Calculated properties

- SrCO3 [R3m], +1% uniaxial strain along [1-100]: r²SCAN calculated minimum direct energy gap 5.363 eV
- RbMnF4·H2O [C2/c]: r²SCAN+U shifted to the HSE06 gap refractive index at 589 nm normal to the ab plane 1.47, n (E ∥ a, λ = 589 nm) 1.52, index of refraction for b-polarized light (589 nm) 1.54
- cesium hexafluoroantimonate [R-3]: r²SCAN εs 4.7
- CuIn0.5Ga0.5Se2 [I-42d], random alloy: HSE calculated Eg^SOC 0.98 eV, calculated bowing constant of the band gap 0.12 eV